Computed values

| formula | space group | functional | electrons per atom (filled shells, Rb 4p) | band centre from the valence band top (filled shells, Rb 4p) [eV] | electrons per atom (filled shells, Pu 6d) | electrons per atom (filled shells, Pu 5f) | band centre from the valence band top (filled shells, Pu 5f) [eV] | electrons per atom (filled shells, I 5p) |
|---|---|---|---|---|---|---|---|---|
| Rb$_{2}$PuI$_{4}$Br$_{2}$ | #12 | r2SCAN+U | 6.0 | -10.12 | 2.4 | 5.0 | -1.98 | 5.3 |